{"formula": "Pr2Sn2O7 pyrochlore", "xc": "r2SCAN", "E(VB) − E(VB−1) [eV]": 0.00}